formula	symmetry	theory	result
Hf₂RhAu₃	P4mm	HISS	cell volume V 106.0 Å³; number of atoms in the cell 6
CoVS₄	Cmmm	MACE-MPA-0 (machine-learned potential)	cell volume V (12 atoms) 192.3 Å³; volume per atom 16.03 Å³
AgPt	P4/mmm	GGA-PBE	cell volume V (Z = 1) 33.10 Å³
Ti₂Ta₃NbMo₁₀	Pmmm	MACE-MPA-0 (machine-learned potential)	cell volume V 262.1 Å³; number of atoms in the cell 16
Co₃Pt	I4/mmm	r²SCAN	cell volume V (16 atoms) 194.2 Å³
LiAlSiO₄	C222₁	r²SCAN	cell volume V (Z = 4) 322.0 Å³
VNi₂Pt₇	Pm	r²SCAN	cell volume V 143.7 Å³; number of formula units Z 1
K₂HfF₄Cl₂	C2/m	r²SCAN+SOC	cell volume V 367.7 Å³; number of atoms in the cell 18; volume per atom 20.43 Å³